Simulation summary

With r2SCAN+U, we obtain for Na$_{2}$MnP$_{5}$O$_{15}$ [#11] a magnetic moment of 0.00 μB/formula unit.
With PBEsol+SOC, we obtain for Mn2Fe3 [C2/m] (remark: another spin order may be lower) a magnetic moment of 7.66 μB/formula unit.
With PBEsol, we obtain for AgCu$_{3}$Co$_{2}$Sn$_{2}$ [#160] a magnetic moment of 0.49 μB/formula unit.
Calculations on SrCeCuSe4 [P21/m] with r2SCAN+rVV10 yield a magnetic moment of 0.00 μB/formula unit.
Calculations on RbV$_{4}$Cl$_{11}$ [#51] with r2SCAN+U+rVV10 yield a magnetic moment of 10.00 μB/formula unit.
With HSE06, we obtain for Rb$_{2}$PbMgF$_{6}$ [#225] a magnetic moment of 0.00 μB/formula unit.
Calculations on Ti$_{2}$OsSi [#216] with PBE yield a magnetic moment of 1.95 μB/formula unit.
Calculations on MgTiN$_{2}$ [#62] with r2SCAN yield a magnetic moment of 0.00 μB/formula unit.
Calculations on HfTaW2C4 [P-3m1] with r2SCAN yield a magnetic moment of 0.00 μB/formula unit.
Calculations on Sr2CoO4 [P21/c] with r2SCAN yield a magnetic moment of 0.00 μB/formula unit.
Calculations on Na3Er4MgPd24O32 [Imm2] with r2SCAN (remark: 4f moments left out) yield a magnetic moment of 0.00 μB/formula unit.
Calculations on Cs$_{3}$KSi$_{4}$As$_{4}$Te$_{4}$ [#215] with r2SCAN yield a magnetic moment of 0.00 μB/formula unit.
Calculations on MgCdCr$_{4}$O$_{8}$ [#216] with r2SCAN+U yield a magnetic moment of 0.00 μB/formula unit.
Calculations on AgSc(TeO$_{3}$)$_{2}$ [#164] with r2SCAN yield a magnetic moment of 0.00 μB/formula unit.
With r2SCAN, we obtain for Li4ZnBeO4 [I-42m] a magnetic moment of 0.00 μB/formula unit.
With r2SCAN, we obtain for TaSi$_{2}$N$_{4}$ [#194] a magnetic moment of 0.00 μB/formula unit.
Calculations on Ba$_{7}$Ta$_{6}$S$_{21}$ [#15] with r2SCAN yield a magnetic moment of 0.00 μB/formula unit.
Calculations on Pb$_{2}$SnF$_{6}$ [#13] with r2SCAN+rVV10 yield a magnetic moment of 0.00 μB/formula unit.
With SCAN, we obtain for Li2CdGeO4 [Pc] a magnetic moment of 0.00 μB/formula unit.
With HSE06, we obtain for Mn5TiO12 [Cmmm] a magnetic moment of 0.00 μB/formula unit.
With HSEsol, we obtain for stetindite (CeSiO$_{4}$) a magnetic moment of 0.00 μB/formula unit.
With MGGAC, we obtain for UCo$_{4}$In [#216] (remark: doubtful; another spin order may be lower) a magnetic moment of 2.32 μB/formula unit.
With HLE17, we obtain for OsTlCl$_{6}$ [#166] a magnetic moment of 0.00 μB/formula unit.
With r2SCAN+rVV10, we obtain for HgZn2Se3 [Cc] a magnetic moment of 0.00 μB/formula unit.
With r2SCAN, we obtain for ThGe [#63] a magnetic moment of 0.00 μB/formula unit.
With r2SCAN+rVV10, we obtain for Cs₂Te₃U [C2/m, No. 12] a magnetic moment of 0.00 μB/formula unit.
With r2SCAN+rVV10, we obtain for beta-ZrNCl a magnetic moment of 0.00 μB/formula unit.
With PBE, we obtain for C49 TiGe$_{2}$ a magnetic moment of 0.00 μB/formula unit.
Calculations on NaBi3O3SICl [P21/m] with r2SCAN+rVV10 yield a magnetic moment of 0.00 μB/formula unit.
With PBE, we obtain for Li2CoSnS4 [Pc] a magnetic moment of 0.00 μB/formula unit.
With r2SCAN, we obtain for LiCaP [Pnma] a magnetic moment of 0.00 μB/formula unit.
With PBEsol, we obtain for IrCo [#12] (remark: doubtful; other calculations of this phase find no net moment) a magnetic moment of 0.95 μB/formula unit.